MoGe [P213]
functional: SevenNet-0 (machine-learned potential)
volume of the unit cell: 125.3 Å³
number of formula units Z: 4

Sc3MgRu2 [P4/mmm]
functional: r²SCAN
volume of the conventional unit cell: 113.3 Å³
number of atoms in the cell: 6
volume per atom: 18.88 Å³